Pb2FeWO6 in Fm-3m by PBEsol => unit cell volume 502.1 Å³, number of formula units Z 4
Ca2Mg17 in R-3m by r2SCAN => unit cell volume (hexagonal axes) 1423 Å³, number of atoms in the cell 57, volume per atom 24.96 Å³
Gd2MgGe2H in P4/mbm by r2SCAN => unit cell volume 224.8 Å³, number of atoms in the cell 12
tetragonal zircon BiVO4 by PBEsol => unit cell volume 341.7 Å³, number of atoms in the cell 24
Tl3Ca2NpSe6 in C2/m by r²SCAN+rVV10 => unit cell volume (Z = 2) 689.0 Å³
BaSrTiRuO6 in F-43m by PBEsol => unit cell volume 486.9 Å³, number of formula units Z 4
SrPtSbAs in P-1 by PBEsol => unit cell volume (16 atoms) 383.8 Å³
ordered Hf0.25Ti0.75S2 in R-3m by rev-vdW-DF2 => unit cell volume (hexagonal axes, 36 atoms) 730.6 Å³
CuTaWO7 in P-1 by r²SCAN+rVV10 => unit cell volume 923.2 Å³, number of formula units Z 8
monoclinic GaTe by PBEsol+D3(BJ) => unit cell volume (24 atoms) 670.5 Å³, volume per atom 27.94 Å³
Au4SnSiBi4 in Pm by r2SCAN => unit cell volume 262.8 Å³, number of formula units Z 1
Sr3NiO4 in R-3c by SOGGA => unit cell volume (hexagonal axes, 48 atoms) 723.4 Å³
Ba2CaB2Se2S4 in P-1 by HSE06 => unit cell volume (Z = 1) 280.2 Å³
Pb3Se2Te in P-3m1 by PET-OMat-S (machine-learned potential) => unit cell volume (Z = 1) 190.6 Å³, volume per atom 31.76 Å³
MgZnSSe in R3m by LDA => unit cell volume (hexagonal axes) 210.9 Å³, number of formula units Z 3
ZrNbN2 in C2/m by r²SCAN-L => unit cell volume 91.50 Å³, number of formula units Z 2
PbCd15Se16 in Im-3m by B3LYP => unit cell volume 1579 Å³, number of atoms in the cell 64
Sr2Au3P in Pmm2 by r2SCAN => unit cell volume 147.8 Å³, number of atoms in the cell 6, volume per atom 24.63 Å³
CaGeTe2 in R-3m by PBEsol => unit cell volume (hexagonal axes, 12 atoms) 344.9 Å³
Zn4P2BrCl in I-4 by AM05 => unit cell volume 365.2 Å³, number of formula units Z 2
GeO2 in I4_1/amd by r2SCAN => unit cell volume (12 atoms) 124.6 Å³
Sc3BSn in Pm-3m by PET-OMat-S (machine-learned potential) => unit cell volume 100.9 Å³, number of formula units Z 1
LaPt4Ag in F-43m by PET-OMat-S (machine-learned potential) => unit cell volume (Z = 4) 453.1 Å³, volume per atom 18.88 Å³
Bi2CN2O2 in P6_3/mmc by LDA => unit cell volume (Z = 2) 216.1 Å³
KBa2USe5 in Immm by r²SCAN+rVV10 => unit cell volume (18 atoms) 639.0 Å³
MgBe2As2 in P-3m1 by PBEsol => unit cell volume 78.38 Å³, number of atoms in the cell 5, volume per atom 15.68 Å³
Cs2TiCl3Br3 in R3m by r²SCAN+rVV10 => unit cell volume (hexagonal axes) 846.4 Å³, number of atoms in the cell 27
SiSn in P-6m2 by PET-OMAD-S (machine-learned potential) => unit cell volume 107.4 Å³, number of formula units Z 2, volume per atom 26.84 Å³
InO in P41212 by HSE06 => unit cell volume (16 atoms) 352.7 Å³
Y2ScHf3Ir6 in Immm by r²SCAN+SOC => unit cell volume 431.9 Å³, number of atoms in the cell 24
AgInSn2 in Pmm2 by PBEsol => unit cell volume 93.94 Å³, number of atoms in the cell 4
ZrTiTe4 in P2/m by r²SCAN+rVV10 => unit cell volume 174.7 Å³, number of formula units Z 1, volume per atom 29.11 Å³